First-principles data

Crystal  Space group  Case  Theory  Result
W₃VSe₈  Pmm2  -1% biaxial strain in the (010) plane  r2SCAN+rVV10  electronic density of states near the Fermi level (within about 0.4 eV) 0.285 states/eV per atom
Ni₃CoHf₄Ge₄  I4̄2m  -2% biaxial strain in the (001) plane  PBEsol  electronic density of states near the Fermi level (within about 0.4 eV) 0.584 states/eV per atom; strain energy Es 11.47 meV atom⁻¹; mean biaxial stress (tension positive) -6.173 GPa
Ga₆Cu₆Zr  Immm  -  PBEsol  electronic density of states near the Fermi level (within about 0.4 eV) 0.255 states/eV per atom; G_VRH 75.11 GPa; E_VRH 189.8 GPa; polycrystalline Poisson's ratio ν (Hill average) 0.264
Ag₂Zn₂FeHf  Imm2  1 + 1 superlattice  r2SCAN  electronic density of states near the Fermi level (within about 0.4 eV) 0.498 states/eV per atom; spin polarization near EF -62.92 %; G_VRH 55.62 GPa; E_VRH 144.8 GPa; maximum zone-centre vibrational frequency of the computational cell 311.4 cm-1; largest single-site spin moment (m_max) 2.980 μB
GaMn₈Ti₃  P3m1  titanium-site vanadium (next to 1 Ga, 12 Mn and 3 Ti), 1 in 9  PBEsol  electronic density of states near the Fermi level (within about 0.4 eV) 1.122 states/eV per atom
Ag₃Ca₄Ge  R3̄m  -  LDA  electronic density of states near the Fermi level (within about 0.4 eV) 0.445 states/eV per atom
Cu9SnRh2  Immm  -  r2SCAN  electronic density of states near the Fermi level (within about 0.4 eV) 0.484 states/eV per atom; maximum zone-centre vibrational frequency of the computational cell 241.3 cm-1; alloy formation enthalpy from the I4/mmm parent compounds Cu₃Sn and Cu₃Rh -17.55 meV atom⁻¹
FeCo3Pt4  I4/mmm  -  r2SCAN  electronic density of states near the Fermi level (within about 0.4 eV) 0.670 states/eV per atom; spin polarization near EF -57.26 %; largest single-site spin moment (m_max) 3.299 μB
TaCo2  I41/amd  -  SOGGA  electronic density of states near the Fermi level (within about 0.4 eV) 0.638 states/eV per atom
MoW₇Nb₂Ta₂  P3m1  niobium-site zirconium (14-fold site), 1 in 6  r2SCAN  electronic density of states near the Fermi level (within about 0.4 eV) 0.497 states/eV per atom
V₂NbTa₃C₆  P4mm  -  LDA  electronic density of states near the Fermi level (within about 0.4 eV) 0.452 states/eV per atom
Pd₆YSb₄  P6̄m2  neutral antimony vacancy (6-fold site), 33-atom cell  PBEsol  electronic density of states near the Fermi level (within about 0.4 eV) 0.479 states/eV per atom
Nb2GaC MAX phase  P63/mmc  Pb substituting for Nb, 1 in 16  PBEsol  electronic density of states near the Fermi level (within about 0.4 eV) 0.433 states/eV per atom
Al₂Np  Fd3̄m  neutral neptunium on the aluminum site, 24-atom cell  PBEsol+SOC  electronic density of states near the Fermi level (within about 0.4 eV) 1.711 states/eV per atom; net spin magnetization integrated over the cell 20.78 μB; largest single-site spin moment (m_max) 3.307 μB; largest single-atom μ_orb (magnitude) 3.123 μB
Sn₃Cu₅Ni₄  P3m1  -  PBEsol  electronic density of states near the Fermi level (within about 0.4 eV) 0.466 states/eV per atom
Sc2RuBi  P4/mmm  Zr substituting for Sc, 1 in 16  HSE06  electronic density of states near the Fermi level (within about 0.4 eV) 0.304 states/eV per atom